First-principles data

Task: estimate the DFT (r2SCAN) result for SrHg₂In₂ (I4/mmm).
Answer: plasma frequency 5.8 eV, ⟨v_F²⟩^(1/2) 0.98 ×10⁶ m/s, total density of states at EF (spin up + spin down) 0.37 per eV per atom, λ 0.61, transport e-ph coupling strength (λtr) 0.59 and median phonon energy weighted by α_tr²F(ω)/ω 4.4 meV

Q: What does DFT (r2SCAN) give for CsCl-type LaMg?
A: The plasma frequency is 3.6 eV, the ⟨v_F²⟩^(1/2) is 0.37 ×10⁶ m/s, the Allen–Dynes logarithmically averaged phonon energy is 9.4 meV, the coupling-weighted RMS phonon energy is 13 meV, the product λ⟨ω²⟩ of electron-phonon coupling strength and mean-square phonon energy is 110 meV² and the energy below which phonons contribute 50% of the EPC constant λ is 8.4 meV.

Task: estimate the DFT (PBEsol) result for ω-phase FeCu₂Al₇.
Answer: plasma frequency along the a axis 3.3 eV and Drude plasma energy ħω_p in the c direction 2.8 eV

Task: estimate the DFT (r2SCAN) result for Y₃Mg₃Pt₂Cu (P6̄2m).
Answer: plasma frequency along the a axis 3.0 eV and Drude plasma energy ħω_p in the c direction 5.0 eV

Q: What does DFT (PBEsol) give for Pd₇P₃ (R3̄)?
A: The plasma frequency is 3.0 eV, the ⟨v_F²⟩^(1/2) is 0.37 ×10⁶ m/s, the total density of states at EF (spin up + spin down) is 0.34 per eV per atom, the λ is 0.51, the transport e-ph coupling strength (λtr) is 0.53 and the median phonon energy weighted by α_tr²F(ω)/ω is 8.8 meV.

Task: estimate the DFT (r2SCAN) result for Sc₃SnC (Pm3̄m).
Answer: plasma frequency 3.0 eV, ⟨v_F²⟩^(1/2) 0.35 ×10⁶ m/s, total density of states at EF (spin up + spin down) 0.52 per eV per atom, λ 0.19, transport e-ph coupling strength (λtr) 0.22 and median phonon energy weighted by α_tr²F(ω)/ω 27 meV

Task: estimate the DFT (PBEsol) result for Co4Pt5 (I4/mmm).
Answer: ħω_p (majority spin) 4.5 eV, majority-spin density of states at the Fermi level 0.21 per eV per atom, λ (majority spin) 0.16, majority-spin transport electron-phonon coupling constant 0.15, ωp for minority-spin electrons 2.6 eV and minority-spin density of states at the Fermi level 0.71 per eV per atom

Q: What does DFT (r2SCAN) give for NbCu₂ (P6/mmm)?
A: The plasma frequency along the a axis is 2.6 eV and the Drude plasma energy ħω_p in the c direction is 7.6 eV.